tetragonal LuScTe (lutetium scandium telluride) (P4/nmm) / r2SCAN / unit cell volume (Z = 2): 143.2 Å³ / volume per atom: 23.87 Å³
orthorhombic ordered InP0.8As0.2 (Imm2) / SevenNet-l3i5 (machine-learned potential) / unit cell volume: 540.8 Å³ / number of atoms in the cell: 20 / volume per atom: 27.04 Å³